Computed values

| Compound | Symmetry | Theory | Bulk modulus B<sub>0</sub> [GPa] |
|---|---|---|---|
| rhombohedral Ba1 Ni2 O8 P2 | R-3, no. 148 | r2SCAN+U | 82 |